When LiSi₂N₃ (space group Cmc2₁) (gap: G0W0) is calculated with the Bethe-Salpeter equation (on r2SCAN's bands), the lowest singlet exciton binding energy from the Bethe–Salpeter equation is 0.764 eV, the total oscillator strength f_tot of the first bright exciton is 0.24 per nm³, the lowest bright exciton oscillator strength for optimally polarised light is 0.7 per nm³ and the exciton singlet–triplet splitting is 230.3 meV.
When Na4UO5 (space group I4/m) is calculated with the Bethe-Salpeter equation (on r2SCAN's bands), the lowest singlet exciton binding energy from the Bethe–Salpeter equation is 2.016 eV, the exciton singlet–triplet splitting is 514.9 meV, the energy of the first non-dark singlet exciton relative to the lowest singlet is 952 meV and the energy offset ΔE of the lowest optically bright exciton from the lowest singlet state is 952 meV.